DFT results

HSE06 + SOC predicts that n-type carriers in B2 K3 O6 Y1 (space group Pnnm, #58) has a Seebeck coefficient at 300 K (doping 1e+18 per cm³) of -420 μV/K, a Seebeck coefficient at 300 K (doping 1e+19 per cm³) of -228 μV/K and a Seebeck coefficient at 300 K (doping 1e+20 per cm³) of -76 μV/K.
HSE06 + SOC gives n-type carriers in Ti₃SnO₇ (titanium tin oxide) (space group P2₁/m, #11) a Seebeck coefficient at 300 K (doping 1e+18 per cm³) of -707 μV/K, a Seebeck coefficient at 300 K (doping 1e+19 per cm³) of -509 μV/K, a Seebeck coefficient at 300 K (doping 1e+20 per cm³) of -310 μV/K and a Seebeck coefficient at 300 K (doping 1e+21 per cm³) of -121 μV/K.
HSE06 + SOC gives n-type carriers in Cu2 Ge1 Hg1 S1 Te3 (space group Cm, #8) a Seebeck coefficient at 300 K (doping 1e+18 per cm³) of -264 μV/K, a Seebeck coefficient at 300 K (doping 1e+19 per cm³) of -109 μV/K and a Seebeck coefficient at 300 K (doping 1e+20 per cm³) of -39 μV/K.
HSE06 + SOC predicts that n-type carriers in ordered In₀.₅Al₀.₅P (space group I4̄2d, #122) has a Seebeck coefficient at 300 K (doping 1e+18 per cm³) of -389 μV/K, a Seebeck coefficient at 300 K (doping 1e+19 per cm³) of -204 μV/K, a Seebeck coefficient at 300 K (doping 1e+20 per cm³) of -102 μV/K and a Seebeck coefficient at 300 K (doping 1e+21 per cm³) of -33 μV/K.
r2SCAN + SOC predicts that n-type carriers in Ruddlesden-Popper Sr₂HfO₄ (space group I4/mmm, #139) has a Seebeck coefficient at 300 K (doping 1e+18 per cm³) of -508 μV/K, a Seebeck coefficient at 300 K (doping 1e+19 per cm³) of -312 μV/K, a Seebeck coefficient at 300 K (doping 1e+20 per cm³) of -128 μV/K and a Seebeck coefficient at 300 K (doping 1e+21 per cm³) of -22 μV/K.
HSE06 + SOC gives holes in the valence band of As1 Ca1 Mg1 P1 Sr1 (space group Cmc2₁, #36) a Seebeck coefficient at 300 K (doping 1e+18 per cm³) of 439 μV/K, a Seebeck coefficient at 300 K (doping 1e+19 per cm³) of 248 μV/K, a Seebeck coefficient at 300 K (doping 1e+20 per cm³) of 104 μV/K and a Seebeck coefficient at 300 K (doping 1e+21 per cm³) of 40 μV/K.
r2SCAN + SOC predicts that n-type carriers in KCuZrSe₃ (potassium copper zirconium selenide) (space group Cmcm, #63) (remark: The undoped crystal's own electrons and holes change the coefficient by 10 μV/K or more up to 10¹⁹ per cm³ at 600 K and up to 10²⁰ at 900 K, and the second set's often at heavier doping and lower temperature too. Those values hang on the gap, and on giving electrons and holes the same relaxation time. r2SCAN usually makes a gap too narrow. HSE06 gives these bands a gap of 0.96 eV) has a Seebeck coefficient at 300 K (doping 1e+18 per cm³) of -613 μV/K, a Seebeck coefficient at 300 K (doping 1e+19 per cm³) of -416 μV/K, a Seebeck coefficient at 300 K (doping 1e+20 per cm³) of -227 μV/K and a Seebeck coefficient at 300 K (doping 1e+21 per cm³) of -57 μV/K.
r2SCAN + SOC gives holes in the valence band of M-YTaO₄ a Seebeck coefficient at 300 K (doping 1e+18 per cm³) of 629 μV/K, a Seebeck coefficient at 300 K (doping 1e+19 per cm³) of 432 μV/K, a Seebeck coefficient at 300 K (doping 1e+20 per cm³) of 241 μV/K and a Seebeck coefficient at 300 K (doping 1e+21 per cm³) of 96 μV/K.
r2SCAN + SOC predicts that n-type carriers in inverse spinel MgIn₂O₄ (space group Imma, #74) has a Seebeck coefficient at 300 K (doping 1e+18 per cm³) of -314 μV/K, a Seebeck coefficient at 300 K (doping 1e+19 per cm³) of -136 μV/K and a Seebeck coefficient at 300 K (doping 1e+20 per cm³) of -36 μV/K.
r2SCAN + SOC predicts that holes in the valence band of tetragonal LiBO₂ has a Seebeck coefficient at 300 K (doping 1e+18 per cm³) of 692 μV/K, a Seebeck coefficient at 300 K (doping 1e+19 per cm³) of 495 μV/K, a Seebeck coefficient at 300 K (doping 1e+20 per cm³) of 300 μV/K and a Seebeck coefficient at 300 K (doping 1e+21 per cm³) of 133 μV/K.
HSE06 + SOC predicts that n-type carriers in Br1 In1 Te1 (space group P2₁/c, #14) has a Seebeck coefficient at 300 K (doping 1e+18 per cm³) of -503 μV/K, a Seebeck coefficient at 300 K (doping 1e+19 per cm³) of -307 μV/K, a Seebeck coefficient at 300 K (doping 1e+20 per cm³) of -129 μV/K and a Seebeck coefficient at 300 K (doping 1e+21 per cm³) of -31 μV/K.
r2SCAN + SOC gives n-type carriers in As1 Bi1 Mg1 O5 (space group P1̄, #2) a Seebeck coefficient at 300 K (doping 1e+18 per cm³) of -626 μV/K, a Seebeck coefficient at 300 K (doping 1e+19 per cm³) of -428 μV/K, a Seebeck coefficient at 300 K (doping 1e+20 per cm³) of -239 μV/K and a Seebeck coefficient at 300 K (doping 1e+21 per cm³) of -86 μV/K.
HSE06 + SOC predicts that holes in the valence band of ordered ZnTe₀.₅Se₀.₅ (space group P3m1, #156) has a Seebeck coefficient at 300 K (doping 1e+18 per cm³) of 385 μV/K, a Seebeck coefficient at 300 K (doping 1e+19 per cm³) of 199 μV/K, a Seebeck coefficient at 300 K (doping 1e+20 per cm³) of 71 μV/K and a Seebeck coefficient at 300 K (doping 1e+21 per cm³) of 24 μV/K.
r2SCAN + SOC predicts that holes in half-Heusler HfIrBi (space group F-43m) (remark: The undoped crystal's own electrons and holes change the coefficient by 10 μV/K or more up to 10¹⁹ per cm³ at 300 K, up to 10²⁰ at 600 K and up to 10²⁰ at 900 K, and the second set's often at heavier doping and lower temperature too. Those values, of which some even have their sign reversed, hang on the gap, and on giving electrons and holes the same relaxation time. HSE06 gives these bands no gap) has a Seebeck coefficient at 300 K (doping 1e+18 per cm³) of -16 μV/K, a Seebeck coefficient at 300 K (doping 1e+19 per cm³) of 110 μV/K, a Seebeck coefficient at 300 K (doping 1e+20 per cm³) of 107 μV/K and a Seebeck coefficient at 300 K (doping 1e+21 per cm³) of 44 μV/K.
r2SCAN + SOC gives holes in A-type Y2O3 (space group P-3m1) a Seebeck coefficient at 300 K (doping 1e+18 per cm³) of 523 μV/K, a Seebeck coefficient at 300 K (doping 1e+19 per cm³) of 328 μV/K, a Seebeck coefficient at 300 K (doping 1e+20 per cm³) of 162 μV/K and a Seebeck coefficient at 300 K (doping 1e+21 per cm³) of 95 μV/K.
HSE06 + SOC predicts that n-type carriers in fergusonite YNbO₄ has a Seebeck coefficient at 300 K (doping 1e+18 per cm³) of -662 μV/K, a Seebeck coefficient at 300 K (doping 1e+19 per cm³) of -464 μV/K, a Seebeck coefficient at 300 K (doping 1e+20 per cm³) of -269 μV/K and a Seebeck coefficient at 300 K (doping 1e+21 per cm³) of -108 μV/K.